First-principles data

r2SCAN+U predicts that Mg$_{14}$NiMnO$_{16}$ in P4/mmm, #123 has a magnetic moment of 0.00 μB per formula unit.

r2SCAN+rVV10 gives Rb$_2$Fe$_4$Se$_3$S$_3$ in Pm, #6 a total spin moment of 0.00 μB/formula unit.

DFT-HSE06 predicts that ZnBe(CN$_2$)$_2$ in C222, #21 has a net moment per formula unit of 0.00 μB.

r2SCAN+D4 predicts that Ga$_2$SbSe$_2$ in R$\bar{3}$m, #166 has a net magnetic moment of 0.00 μB/formula unit.